Computed values

The 119Sn Mössbauer parameters of C$_{22}$H$_{28}$Cl$_{6}$O$_{2}$Sn$_{2}$ [P$\bar{1}$, no. 2] was studied in r2SCAN+rVV10, where its isomeric shift of Sn referred to CaSnO$_{3}$ or SnO$_{2}$ equals 1.32 mm/s, its quadrupole splitting ΔE$_{Q}$ of Sn equals 2.02 mm/s, its principal EFG component V$_{zz}$ at the Sn site equals -24.1 ×10²¹ V/m² and its asymmetry parameter of the electric field gradient at Sn equals 0.27. The 119Sn Mössbauer parameters of FeRhRuSn [F$\bar{4}$3m, no. 216] was studied in r2SCAN, where its isomeric shift of Sn referred to CaSnO$_{3}$ or SnO$_{2}$ equals 1.22 mm/s and its quadrupole splitting ΔE$_{Q}$ of Sn equals 0.00 mm/s. The 119Sn Mössbauer parameters of Ag$_{4}$In$_{3}$Sn$_{2}$ [C2/m, no. 12] was studied in r2SCAN, where its isomeric shift of Sn referred to CaSnO$_{3}$ or SnO$_{2}$ equals 2.48 mm/s, its quadrupole splitting ΔE$_{Q}$ of Sn equals 0.59 mm/s, its principal EFG component V$_{zz}$ at the Sn site equals -7.01 ×10²¹ V/m² and its asymmetry parameter of the electric field gradient at Sn equals 0.33. The 119Sn Mössbauer parameters of CoScSn [Pnma, no. 62] was studied in r2SCAN, where its isomeric shift of Sn referred to CaSnO$_{3}$ or SnO$_{2}$ equals 1.61 mm/s, its quadrupole splitting ΔE$_{Q}$ of Sn equals -0.75 mm/s, its principal EFG component V$_{zz}$ at the Sn site equals 8.76 ×10²¹ V/m² and its asymmetry parameter of the electric field gradient at Sn equals 0.45. The 119Sn Mössbauer spectrum of Y5SnTe5 [C2/m] was studied in r2SCAN+rVV10, where its isomeric shift of Sn referred to CaSnO$_{3}$ or SnO$_{2}$ equals 1.85 mm/s, its quadrupole splitting ΔE$_{Q}$ of Sn equals -0.30 mm/s, its principal EFG component V$_{zz}$ at the Sn site equals 3.68 ×10²¹ V/m² and its asymmetry parameter of the electric field gradient at Sn equals 0.05. The 119Sn Mössbauer spectrum of Au2Ga2Sn [P63/mmc] was studied in r2SCAN, where its isomeric shift of Sn referred to CaSnO$_{3}$ or SnO$_{2}$ equals 2.24 mm/s, its quadrupole splitting ΔE$_{Q}$ of Sn equals -0.77 mm/s, its principal EFG component V$_{zz}$ at the Sn site equals 9.29 ×10²¹ V/m² and its asymmetry parameter of the electric field gradient at Sn equals 0.00. The 119Sn Mössbauer spectrum of NiSnBr6 [P-31c] was studied in r2SCAN+rVV10, where its isomeric shift of Sn referred to CaSnO$_{3}$ or SnO$_{2}$ equals 1.12 mm/s, its quadrupole splitting ΔE$_{Q}$ of Sn equals -0.05 mm/s, its principal EFG component V$_{zz}$ at the Sn site equals 0.61 ×10²¹ V/m² and its asymmetry parameter of the electric field gradient at Sn equals 0.00. Within r2SCAN+rVV10, the 119Sn Mössbauer parameters of As$_{4}$BeCdSn$_{2}$ [I$\bar{4}$2m, no. 121] is found to have an isomeric shift of Sn referred to CaSnO$_{3}$ or SnO$_{2}$ of 1.81 mm/s, a quadrupole splitting ΔE$_{Q}$ of Sn of 0.03 mm/s, a principal EFG component V$_{zz}$ at the Sn site of -0.39 ×10²¹ V/m² and an asymmetry parameter of the electric field gradient at Sn of 0.00.